Computed values

Compound  Space group  System  Functional  Remark  Result
K₃Na₂SnP₃  Cmce  K on the Na site (KNa), crystallographic site 8d, x/a = 0.24, y/b = 0, z/c = 0  r2SCAN+rVV10 with HSE06 band edges  -  luminescence band width at 300 K for capture of an electron by the defect with charge +1 0.35 eV
ScAlN₂  Pmc2₁  N interstitial (Nᵢ)  r2SCAN with HSE06 band edges  -  luminescence band width at 300 K for capture of an electron by the defect with charge 0 0.62 eV
MgZn₃Se₄  P-43m  Li replacing Mg (LiMg)  r2SCAN with HSE06 band edges  further charges may be stable  luminescence band width at 300 K for capture of an electron by the defect with charge 0 0.37 eV
Li8PbO6  R-3  Pb on Li's site, site 6c at 0 0 0.35  r2SCAN with HSE06 band edges  further charges may be stable  luminescence band width at 300 K for capture of an electron by the defect with charge +2 0.63 eV
HgCd₃Te₄  P-43m  vacant Hg site (VHg)  r2SCAN+rVV10 with HSE06 band edges  further charges may be stable  luminescence band width at 300 K for capture of an electron by the defect with charge -1 0.33 eV
HfSnO₄  Cmmm  vacant Hf site (VHf)  r2SCAN with HSE06 band edges  -  luminescence band width at 300 K for capture of an electron by the defect with charge -3 0.66 eV
barium zinc fluoride  Cmc2₁  K replacing Ba (KBa)  r2SCAN with HSE06 band edges  further charges may be stable  luminescence band width at 300 K for capture of an electron by the defect with charge 0 0.82 eV
BaGeOF₄  Pbcm  F on the O site (FO)  r2SCAN with HSE06 band edges  -  PL band width W(300 K) for hole capture by the -1 state 0.87 eV
β-sodium borohydride  P4₂/nmc  Si replacing B (SiB)  r2SCAN with HSE06 band edges  -  PL band width W(300 K) for hole capture by the 0 state 1.17 eV
In₂MoO₄(TeO₃)₂  P2₁/c  Te on the In site (TeIn), 4e Wyckoff site, (x, y, z) = (0.18, 0.74, 0.13)  r2SCAN+rVV10 with HSE06 band edges  further charges may be stable  luminescence band width at 300 K for capture of an electron by the defect with charge +3 0.62 eV
calcium scandate  Cmcm  Fe replacing Sc (FeSc)  r2SCAN with HSE06 band edges  -  PL band width W(300 K) for hole capture by the -1 state 0.64 eV
germanium disulfide  I-42d  Co replacing Ge (CoGe)  r2SCAN with HSE06 band edges  -  luminescence band width at 300 K for capture of an electron by the defect with charge 0 0.37 eV